Simulation summary

Crystal & Symmetry & Case & Theory & Mean density of states in a window of roughly ±0.2 eV centred on E$_{F}$ [states/eV per atom] \\
\hline
tetragonal Ag$_{2}$AuIn intermetallic & P4/mmm, no. 123 & same cell size and shape as Pd$_{2}$AuIn & r2SCAN+SOC & 0.255 \\